Simulation summary

According to PET-OMAD-S (machine-learned potential), Cu₄As [I4/m] (uniaxially strained by -2.4% along [110]) (remark: without LO-TO splitting) has a highest phonon wavenumber at q = 0 (without LO–TO splitting) of 202 cm-1.

According to r²SCAN, HfS [I4₁md] (biaxially strained by -1% in the (001) plane) (remark: without LO-TO splitting) has a highest phonon wavenumber at q = 0 (without LO–TO splitting) of 364 cm-1.

At the r²SCAN+rVV10 level, UO2Br [Cmcm] (remark: without LO-TO splitting) shows a highest phonon wavenumber at q = 0 (without LO–TO splitting) of 600 cm-1.

According to PBEsol, Au2AgPd2Sn [P-4m2] (remark: without LO-TO splitting) has a highest phonon wavenumber at q = 0 (without LO–TO splitting) of 196 cm-1.

According to PBEsol, Cd₃ZnSeTe₃ [P3m1] (remark: without LO-TO splitting) has a highest phonon wavenumber at q = 0 (without LO–TO splitting) of 191 cm-1.

At the r²SCAN level, AgCuTl₂S₄ [I4̄2m] (remark: without LO-TO splitting) shows a highest phonon wavenumber at q = 0 (without LO–TO splitting) of 291 cm-1.

According to r²SCAN, W₃As₄ [I4/mmm] (remark: without LO-TO splitting) has a highest phonon wavenumber at q = 0 (without LO–TO splitting) of 238 cm-1.

According to MACE-MPA-0 (machine-learned potential), ZrAg2Au [I4/mmm] (remark: without LO-TO splitting) has a highest phonon wavenumber at q = 0 (without LO–TO splitting) of 165 cm-1.

According to MACE-MPA-0 (machine-learned potential), Sr₂Ga₂Al [Immm] (remark: doubtful: it relaxed to a cell whose proportions differ from the given one's by over 8%; without LO-TO splitting) has a highest phonon wavenumber at q = 0 (without LO–TO splitting) of 260 cm-1.

At the PET-MAD-S 1.6 (machine-learned potential) level, V2Cu [P21/m] (remark: without LO-TO splitting) shows a highest phonon wavenumber at q = 0 (without LO–TO splitting) of 275 cm-1.

According to PBEsol, LiRhSe2 [P-3m1] (remark: without LO-TO splitting) has a highest phonon wavenumber at q = 0 (without LO–TO splitting) of 307 cm-1.

At the r²SCAN level, Gd₂W₂O₉ [P2₁/c] (remark: without LO-TO splitting) shows a highest phonon wavenumber at q = 0 (without LO–TO splitting) of 908 cm-1.

According to PBEsol, GaGeP [P3m1] (under +4.5% shear between [0001] and [112̄0]) (remark: without LO-TO splitting) has a highest phonon wavenumber at q = 0 (without LO–TO splitting) of 369 cm-1.

At the r²SCAN+rVV10 level, Cs2CdTe2 [Ibam] (remark: without LO-TO splitting) shows a highest phonon wavenumber at q = 0 (without LO–TO splitting) of 156 cm-1.